Within r2SCAN meta-GGA, RbPt(SO₄)₂ (P1̄, #2) is found to have an energy above the hull (EAH) of 7 meV/atom, an E_coh per atom of 4.26 eV atom⁻¹, a calculated density of 4.41 g cm⁻³ and a formation energy per atom including spin-orbit coupling of -1.345 eV atom⁻¹.

C₁₃H₁₀Br₂N₂O (P2₁2₁2, #18) was studied in r2SCAN+rVV10, where its energy above the hull (EAH) equals 280 meV/atom, its E_coh per atom equals 5.05 eV atom⁻¹ and its calculated density equals 1.98 g cm⁻³.

Ag2AuNpCl8 (P-1) was studied in r2SCAN+U, where its energy above the hull (EAH) equals 44 meV/atom and its calculated density equals 4.67 g cm⁻³.

TlCuAsBr6 (C2) was studied in r2SCAN+rVV10, where its energy above the hull (EAH) equals 55 meV/atom, its E_coh per atom equals 2.56 eV atom⁻¹, its calculated density equals 5.01 g cm⁻³ and its formation energy per atom including spin-orbit coupling equals -0.492 eV atom⁻¹.